{"formula": "C7H11MnN5O7", "sg": "No. 2", "xc": "r2SCAN + SOC", "magnetocrystalline anisotropy K [MJ/m³]": 0.0097, "MCA energy [meV per magnetic atom]": 0.018}
{"formula": "Ruddlesden-Popper Ca3Ru2O7", "xc": "DFT-r2SCAN", "logarithmic volume derivative of the magnetic moment": 0.06, "inverse volume compressibility [GPa]": 166}